According to r2SCAN+U+rVV10, vanadium(III) bromide (R3̄c, rhombohedral) has a conventional cell volume (hexagonal axes) of 604.6 Å³, a number of formula units Z of 6 and a volume per atom of 25.19 Å³.
According to r2SCAN+D3(BJ), ordered Hf₀.₅Ti₀.₅Se₂ (C2/m, monoclinic) has a volume of the unit cell (12 atoms) of 282.9 Å³.
At the DFT-LDA level, Ga3AlP3Sb (R3m) shows a unit cell volume (hexagonal axes) of 520.8 Å³, a number of formula units Z of 3 and a volume per atom of 21.70 Å³.
According to SG4, LaNi₄Al (Cmmm, orthorhombic) has a cell volume V (12 atoms) of 172.5 Å³.
At the r²SCAN level, NaPbSi (P6₃/mmc, hexagonal) shows a cell volume (Z = 2) of 140.3 Å³.
At the r²SCAN level, La₂RhPd₃Sn₂ (P3m1, trigonal) shows a volume of the unit cell (Z = 1) of 175.4 Å³.
At the GGA-PBEsol level, CoNiSi₂ (P2₁, monoclinic) shows a cell volume of 86.29 Å³ and a number of atoms in the cell of 8.
According to MACE-MPA-0 (machine-learned potential), Li₄SO₃ (P3m1, trigonal) has a unit cell volume of 80.36 Å³, a number of formula units Z of 1 and a volume per atom of 10.05 Å³.